Computed values

Q: What does DFT-r2SCAN give for Ba3Y4O9 (R32, no. 155)?
A: The total magnetic moment is 0.00 μB/formula unit.

Q: What does DFT-r2SCAN give for RbSmO2 (R-3m) (remark: other calculations of this phase find no net moment)?
A: The total magnetic moment is 5.0 μB/formula unit.

Task: estimate the DFT-r2SCAN result for Nb6Mn6ZnGaSi4 (P3, no. 143).
Answer: total magnetic moment 17.18 μB/formula unit

Q: What does DFT-r2SCAN give for Ca2ZrNi9 (R-3m)?
A: The total magnetic moment is 2.24 μB/formula unit.

Q: What does r²SCAN+D4 give for LiClO4·3H2O (P6_3mc, no. 186)?
A: The total magnetic moment is 0.00 μB/formula unit.

Task: estimate the r²SCAN+U+rVV10 result for FeSbO2Br (P2_1, no. 4).
Answer: total magnetic moment 0.00 μB/formula unit

Q: What does r²SCAN+rVV10 give for CeYbSe3 (Cmcm)?
A: The total magnetic moment is 0.00 μB/formula unit.

Task: estimate the DFT-r2SCAN result for BaH(NH2) (P2_1/m, no. 11).
Answer: total magnetic moment 0.00 μB/formula unit